Simulation summary

Formula & Symmetry & Theory & Result \\
\hline
rhombohedral AlVGe₂ & R3m & DFT-PBEsol & unit-cell volume (hexagonal axes, 12 atoms) 216.8 Å³ \\
Ba2PdPt & Fm-3m & DFT-PBE & volume of the unit cell (Z = 4) 463.2 Å³ \\
monoclinic Ti₂RuSi₂ & C2/m & PET-MAD-S 1.6 (machine-learned potential) & volume of the conventional unit cell 145.2 Å³; number of formula units Z 2 \\
tetragonal KBaInP₂ & P4̄m2 & DFT (LDA) & unit cell volume 178.6 Å³; number of formula units Z 1 \\
cubic Cd₃SnTe₄ & Pm3̄m & DFT (LDA) & cell volume V 217.0 Å³; number of atoms in the cell 8; volume per atom 27.12 Å³ \\
rhombohedral Ti₂Pt₂GeSi & R3m & rSCAN & unit cell volume (hexagonal axes, 18 atoms) 309.2 Å³ \\
orthorhombic Zr₂Rh₅Si₃ & Cmc2₁ & DFT-r2SCAN & unit-cell volume 597.2 Å³; number of atoms in the cell 40 \\
tetragonal Rb₂ZrCl₄Br₂ & I4/mmm & GAM & volume of the unit cell (18 atoms) 587.1 Å³; volume per atom 32.62 Å³ \\
FePdIr2O6 & Cmmm & r2SCAN+U & conventional cell volume 224.0 Å³; number of formula units Z 2 \\
SnGe3 & P3m1 & PET-MAD-S 1.6 (machine-learned potential) & unit cell volume 208.8 Å³; number of formula units Z 2 \\
Sn2STe & Cm & DFT-PBE & unit cell volume 232.0 Å³; number of formula units Z 2 \\
tetragonal Hf₂TaNiH₄ & P4/mmm & DFT-r2SCAN & cell volume V 80.56 Å³; number of formula units Z 1; volume per atom 10.07 Å³ \\
paraelectric lithium metatantalate & - & DFT-PBEsol & unit cell volume (hexagonal axes, 30 atoms) 318.1 Å³; volume per atom 10.60 Å³ \\
tetragonal CaRu₂P₂ & I4/mmm & PET-OMat-S (machine-learned potential) & volume of the conventional unit cell (10 atoms) 163.3 Å³ \\
K3Y(PO4)2 & P-3m1 & DFT-r2SCAN & unit cell volume (Z = 1) 209.6 Å³; volume per atom 14.97 Å³ \\
fluorite-type CoSi2 & Fm-3m & CHGNet 0.3.0 (machine-learned potential) & unit cell volume 154.3 Å³; number of atoms in the cell 12 \\
orthorhombic Ca₃B₂N₄ & Immm & DFT-r2SCAN & volume of the conventional unit cell (18 atoms) 244.6 Å³; volume per atom 13.59 Å³ \\
ZrIr2Zn & Fm-3m & DFT-r2SCAN & volume of the conventional unit cell 250.4 Å³; number of atoms in the cell 16; volume per atom 15.65 Å³ \\
cubic boron nitride & F4̄3m & BLYP & unit cell volume 48.48 Å³; number of formula units Z 4 \\
tetragonal Pd₅SiP & P4/mmm & DFT-PBEsol & unit cell volume (Z = 1) 99.75 Å³; volume per atom 14.25 Å³ \\
hexagonal CaHgSn & P6₃mc & DFT-r2SCAN & conventional cell volume 158.0 Å³; number of atoms in the cell 6 \\
triclinic C₈H₁₂S₄ & P1̄ & rVV10 & volume of the unit cell 262.4 Å³; number of formula units Z 1 \\
tetragonal LaFe₂SiP & I4mm & DFT-r2SCAN & unit cell volume (10 atoms) 166.1 Å³; volume per atom 16.61 Å³ \\
β-tin elemental silicon & - & DFT-PBEsol & unit-cell volume (4 atoms) 60.09 Å³; volume per atom 15.02 Å³ \\